BeBH4 (space group C2/m, monoclinic)
functional: DFT (r2SCAN)
theoretical gravimetric H2 release capacity: 16.90 %